Calculations on the Mg1 O8 Zn7 (11$\bar{2}$0) surface [P3m1] (terminated by half a layer of Zn$_4$O$_4$ over MgZn$_3$O$_4$, from the bulk band edges) with HSE yield a surface EA of 4.27 eV.
With HSE, we obtain for the (210) surface of NiSb2O4 [P42/mbc] (ending in SbO2 (out of Ni2Sb2O4) over SbO2, SbO (out of SbO2), O, Ni2Sb2, O, O, 2 O (out of SbO2), 2 O (out of SbO2), Ni2Sb2O2 (out of Ni2Sb2O4) and SbO2, from the bulk band edges) a surface EA of 4.15 eV.